Calculated properties

With r²SCAN+SOC, we obtain for Ta₃SBr₄Cl₃ [P3m1, No. 156] a valence-band spin splitting of 17 meV, a spin-splitting parameter α of the valence band of 0.08 eV Å, a spin-splitting energy ΔE (CB) of 8 meV and a conduction-band spin-splitting constant α of 0.10 eV Å.
Calculations on Y on Ba's site in Ba2Sn [Pnma] (site 4c at 0.15 0.25 0.58, in the growth that favours it most) with r²SCAN with HSE06 band edges (remark: further charges may be stable) yield an energy of formation for net charge +1 with the electron chemical potential at the VBM of -0.13 eV and an energy of formation for net charge 0 with the electron chemical potential at the VBM of 0.23 eV.
Calculations on In₀.₅₆Al₀.₂₄Si₀.₂O₁.₆ glass with r²SCAN with HSE06's shift (remark: a learned potential made the glass) yield a n(633 nm) of 1.874.
With r²SCAN, we obtain for SrAs2O6 [P-31m] a valence-band hole effective mass within the ab plane of 6.7 mₑ and a hole effective mass along the c axis of 6.2 mₑ.